[r²SCAN] Sc3N2 [P-3m1, #164]: resistivity times mean free path along worst axis = 83.6 ×10⁻¹⁶ Ω m²
[r²SCAN] Ti2Nb2C3 [C2/m, #12]: density of states within about 0.4 eV of the Fermi level = 0.378 states/eV per atom
[r²SCAN] LaScAu [P4/nmm, #129]: field gradient's asymmetry (La) = 0.00, field gradient Vzz (Sc) = 1.50 ×10²¹ V/m², field gradient's asymmetry (Sc) = 0.00
[r2SCAN + spin-orbit coupling] hexagonal BaTiS3 [P63/mmc, #194] (remark: The undoped crystal's own electrons and holes change the coefficient by 10 μV/K or more up to 10²⁰ per cm³ at 300 K, up to 10²⁰ at 600 K and up to 10²¹ at 900 K, and the second set's often at heavier doping and lower temperature too. Those values, of which some even have their sign reversed, hang on the overlap, and on giving electrons and holes the same relaxation time. r2SCAN can close a real gap. HSE06 gives these bands a gap of 0.17 eV): undoped conductivity over relaxation time (a, 300 K) = 3.5 ×10¹⁸ per Ω m s, undoped conductivity over relaxation time (a, 600 K) = 6.0 ×10¹⁸ per Ω m s, undoped conductivity over relaxation time (a, 900 K) = 9.4 ×10¹⁸ per Ω m s, undoped conductivity over relaxation time (c, 300 K) = 4.9 ×10¹⁸ per Ω m s, undoped conductivity over relaxation time (c, 600 K) = 11 ×10¹⁸ per Ω m s, undoped conductivity over relaxation time (c, 900 K) = 21 ×10¹⁸ per Ω m s
[r2SCAN+rVV10] Rb2LaNpSe4 [P2/m, #10]: mean Bader basin volume (Rb) = 28.9 Å³, mean Bader basin volume (La) = 22.3 Å³, mean Bader basin volume (Np) = 22.8 Å³, mean Bader basin volume (Se) = 39.9 Å³
[r²SCAN] RbNbO3 [P4mm, #99]: largest coupling of a longitudinal thickness vibration = 15.9 %, largest longitudinal piezoelectric strain coefficient = 33.6 pC/N, largest longitudinal piezoelectric stress coefficient = 1.18 C/m², largest transverse coefficient e31,f of a clamped film = 1.08 C/m², largest longitudinal piezoelectric voltage coefficient = 437.5 mV m/N, largest harvesting figure e31,f²/ε = 12.3 GPa
[HSE] C4H4BrCuO4PS [P21/c]: sizes of the largest moments within atomic spheres (Cu) = 0.77 μB
[r²SCAN] CsKNa2Se2 [P4mm, #99]: hole mass (harmonic mean over directions) = 1.228 m_e
[r²SCAN] Ti2MoC2 [C2/m, #12]: mean Bader basin volume (Ti) = 9.0 Å³, mean Bader basin volume (Mo) = 17.7 Å³, mean Bader basin volume (C) = 11.7 Å³
[r²SCAN] Mg5TaPt6 [Cmmm]: resistivity times mean free path along worst axis = 34.0 ×10⁻¹⁶ Ω m²
[PET-OMAD-S (machine-learned potential)] Ga3AlSbAs3 [Pmm2, #25]: elastic Debye temperature = 302.3 K
[PET-OMat-S (machine-learned potential)] Hg2SiGePAs3 [P1]: formation energy = 0.0 eV/atom
[r2SCAN+rVV10] hexagonal K3As(0001) covered by hexagonal MoSe2(0001): work of separation = 0.402 J/m², shortest distance across = 3.34 Å, interface dipole = 2.09 eV
[r2SCAN + spin-orbit coupling] Zn2(PO4)(OH) [P-1], electrons: Seebeck coefficient at 300 K (doping 1e+18 per cm³) = -384 μV/K, Seebeck coefficient at 300 K (doping 1e+19 per cm³) = -195 μV/K, Seebeck coefficient at 300 K (doping 1e+20 per cm³) = -59 μV/K
[r²SCAN] Y2HgO4 [C2/m]: shear modulus = 53 GPa, Young's modulus = 138 GPa
[r²SCAN] Y4PdZn3 [P4/mmm]: interband ε2 (3 eV) = 11, interband ε2 (5 eV) = 6.3
[r2SCAN+U] TlPuV2O8 [C2/m, #12]: mean Bader charge (Tl) = 0.89 e, mean Bader charge (Pu) = 2.75 e, mean Bader charge (V) = 2.28 e, mean Bader charge (O) = -1.02 e
[r2SCAN + spin-orbit coupling] CsRb2AlSb2 [Ibam]: valence spin splitting = 0.00 meV, valence spin splitting coefficient α = 0.00 eV Å, conduction spin splitting = 0.00 meV, conduction spin splitting coefficient α = 0.00 eV Å
[r²SCAN] CaRh6GeAs3 [P-6m2]: permittivity at 633 nm (ε1) = 4.4, permittivity at 633 nm (ε2) = 21
[r²SCAN] RbKCdTe [F-43m, #216]: bulk modulus = 15 GPa
[r²SCAN] In2IrO6 [Pnnm]: mean on site force constant (In) = 234 N/m, mean on site force constant (Ir) = 725 N/m, mean on site force constant (O) = 217 N/m
[r²SCAN] SrNiIO6 [C2, #5]: energy above hull = 0.0 meV/atom, cohesive energy = 4.07 eV/atom, density = 5.07 g/cm³, formation energy with spin-orbit coupling = -1.306 eV/atom
[r²SCAN] AgPtSbO6 [P-31c, #163]: formation energy = -0.8 eV/atom
[r2SCAN+rVV10] Ba2SeS [Pmmn]: mean Bader charge (Ba) = 1.45 e, mean Bader charge (Se) = -1.43 e, mean Bader charge (S) = -1.47 e